compound & space group & method & remark & result \\
\hline
BeFe2O4 & Pnma & r2SCAN+U & - & highest magnetic moment on any atom 3.98 μB; magnetisation μ$_{0M}$ 0.00 T; ferromagnetic stabilization energy relative to the lowest competing magnetic order -139.4 meV per magnetic atom \\
BaRuO$_{2}$N & Cmcm, no. 63 & r2SCAN+rVV10 & - & highest magnetic moment on any atom 0.13 μB; magnetisation μ$_{0M}$ 0.04 T; Fermi-level spin polarization magnitude 65 %; ferromagnetic stabilization energy relative to the lowest competing magnetic order 11 meV per magnetic atom \\
Ba2YUO6 & Fm-3m & DFT (r2SCAN) & the magnetic order is undecided & highest magnetic moment on any atom 0.88 μB; magnetisation μ$_{0M}$ 0.00 T; ferromagnetic stabilization energy relative to the lowest competing magnetic order 0.0 meV per magnetic atom \\
YPd$_{3}$B$_{2}$ & P6/mmm, no. 191 & DFT (r2SCAN) & the magnetic order is undecided & highest magnetic moment on any atom 0.15 μB; magnetisation μ$_{0M}$ 0.00 T; Fermi-level spin polarization magnitude 0.0 %; ferromagnetic stabilization energy relative to the lowest competing magnetic order -2 meV per magnetic atom \\
K$_{4}$CrAgP$_{3}$ & P2$_{1}$/m, no. 11 & r2SCAN+rVV10 & - & highest magnetic moment on any atom 3.11 μB; magnetisation μ$_{0M}$ 0.00 T; ferromagnetic stabilization energy relative to the lowest competing magnetic order -145 meV per magnetic atom \\
Ba$_{2}$CoAsO$_{6}$ & R$\bar{3}$m, no. 166 & DFT (r2SCAN) & the magnetic order is undecided & highest magnetic moment on any atom 2.67 μB; magnetisation μ$_{0M}$ 0.04 T; Fermi-level spin polarization magnitude 48 %; ferromagnetic stabilization energy relative to the lowest competing magnetic order -5 meV per magnetic atom \\
Cs$_{2}$MnI$_{6}$ & Fm$\bar{3}$m, no. 225 & DFT-PBE & - & highest magnetic moment on any atom 3.23 μB; magnetisation μ$_{0M}$ 0.00 T; ferromagnetic stabilization energy relative to the lowest competing magnetic order -5 meV per magnetic atom \\
Nb$_{3}$Co$_{2}$B$_{6}$ & C2/m, no. 12 & DFT (r2SCAN) & the magnetic order is undecided & highest magnetic moment on any atom 0.30 μB; magnetisation μ$_{0M}$ 0.00 T; Fermi-level spin polarization magnitude 0.0 %; ferromagnetic stabilization energy relative to the lowest competing magnetic order -3 meV per magnetic atom \\